Computed values

Ta2WRh9 [P4/mmm]; r2SCAN; Vzz at the Ta nucleus 0.42 ×10²¹ V/m²; ηQ(Ta) 0.00; absolute value of the nuclear quadrupole coupling constant of tantalum 32.1 MHz; highest Ta NQR frequency 6.88 MHz
BeAg2TiSe4 [I-42m]; r²SCAN+D3(BJ); heat of formation -0.63 eV/atom
W7Mn [R-3m]; r2SCAN; magnitude of the Mn spin magnetic moment with spin-orbit coupling 3.05 Bohr magnetons
CaNb2O3(PO4)2 [C2/c]; r2SCAN; Vzz at the Ca nucleus 1.75 ×10²¹ V/m²; ηQ(Ca) 0.32; absolute value of the nuclear quadrupole coupling constant of calcium 1.72 MHz; highest Ca NQR frequency 0.365 MHz; Vzz at the Nb nucleus 4.62 ×10²¹ V/m²; ηQ(Nb) 0.66
HfAu3 [Pmmn]; PBE; heat of formation -0.49 eV/atom
Cs2KCrH6 [Fm-3m]; r2SCAN; net spin moment 0.00 μB per atom
PdHf3S6 [R-3]; r2SCAN; Pd 4d orbital occupancy per atom 9.2; Pd 4d-band center vs. EF (occupied states) -2.24 eV; Hf 5d orbital occupancy per atom 2.7; S 3p orbital occupancy per atom 4.6; S 3p-band center vs. EF (occupied states) -4.11 eV
Pa2CoB10 [Pbam]; r2SCAN; calculated electronic band gap 0.00 eV
Zr3Fe8Zn [R3m]; r2SCAN; site-resolved magnetic moment (Zn) -0.12 Bohr magnetons
amorphous Al52B25Si23 oxide; r²SCAN+rVV10 (remark: a learned potential made the glass); harmonic lattice specific heat CV at 500 K 1.05 kJ/(kg K); harmonic lattice specific heat CV at 600 K 1.11 kJ/(kg K)
PtSeS [P3m1]; r²SCAN + SOC (remark: The undoped crystal's own electrons and holes change the coefficient by 10 μV/K or more up to 10¹⁸ per cm³ at 300 K, up to 10¹⁹ at 600 K and up to 10²⁰ at 900 K, and the second set's often at heavier doping and lower temperature too. Those values, of which some even have their sign reversed, hang on the gap, and on giving electrons and holes the same relaxation time. r2SCAN usually makes a gap too narrow. HSE06 gives these bands a gap of 0.58 eV); thermopower S (undoped, a direction, 300 K) -343 μV K⁻¹; thermopower S (undoped, a direction, 600 K) -184 μV K⁻¹; thermopower S (undoped, a direction, 900 K) -122 μV K⁻¹; undoped thermopower at 300 K with ∇T along c -74 μV K⁻¹; undoped thermopower at 600 K with ∇T along c -89 μV K⁻¹; undoped thermopower at 900 K with ∇T along c -94 μV K⁻¹
C9H9F3N2O3S [P21]; r²SCAN+rVV10; elastic modulus c11 18.1 GPa; elastic modulus c12 16.4 GPa; elastic modulus c13 11.6 GPa; elastic modulus c22 22.4 GPa; elastic modulus c23 13.8 GPa; elastic modulus c33 27.3 GPa